{"compound": "UCl2F", "space_group": "Cmcm", "method": "r2SCAN+rVV10", "geometric thickness of one layer (without vdW radii) [Å]": 2.84, "stacking period per layer in the parent crystal [Å]": 5.98, "shortest interlayer contact [Å]": 3.41}
{"compound": "GaAlS3", "space_group": "C2/m, No. 12", "method": "r2SCAN+rVV10", "geometric thickness of one layer (without vdW radii) [Å]": 8.24, "stacking period per layer in the parent crystal [Å]": 9.89, "shortest interlayer contact [Å]": 3.58}
{"compound": "CdPSe2S", "space_group": "C2/m", "method": "r2SCAN+rVV10", "geometric thickness of one layer (without vdW radii) [Å]": 3.59, "stacking period per layer in the parent crystal [Å]": 6.73, "shortest interlayer contact [Å]": 3.81}
{"compound": "BaSrZnAl", "space_group": "R3m, No. 160", "method": "r2SCAN+rVV10", "geometric thickness of one layer (without vdW radii) [Å]": 4.25, "strain ε of the layer when freed from the bulk [%]": 1.3, "stacking period per layer in the parent crystal [Å]": 8.43, "shortest interlayer contact [Å]": 4.75}
{"compound": "Tl8NpS6", "space_group": "R-3, No. 148", "method": "r2SCAN+rVV10", "geometric thickness of one layer (without vdW radii) [Å]": 6.55, "stacking period per layer in the parent crystal [Å]": 9.12, "shortest interlayer contact [Å]": 3.59}
{"compound": "Fe2Se", "space_group": "Cmcm", "method": "r2SCAN+rVV10", "geometric thickness of one layer (without vdW radii) [Å]": 5.41, "stacking period per layer in the parent crystal [Å]": 8.10, "shortest interlayer contact [Å]": 3.69}
{"compound": "BaSrMgRh", "space_group": "R3m", "method": "r2SCAN+rVV10", "geometric thickness of one layer (without vdW radii) [Å]": 4.14, "strain ε of the layer when freed from the bulk [%]": 0.6, "stacking period per layer in the parent crystal [Å]": 8.19, "shortest interlayer contact [Å]": 4.74}
{"compound": "ZrSe2Br2", "space_group": "C2/m, No. 12", "method": "r2SCAN+rVV10", "geometric thickness of one layer (without vdW radii) [Å]": 4.27, "stacking period per layer in the parent crystal [Å]": 6.52, "shortest interlayer contact [Å]": 3.53}
{"compound": "GaS", "space_group": "C2/m, No. 12", "method": "r2SCAN+rVV10", "geometric thickness of one layer (without vdW radii) [Å]": 5.04, "stacking period per layer in the parent crystal [Å]": 6.77, "shortest interlayer contact [Å]": 3.58}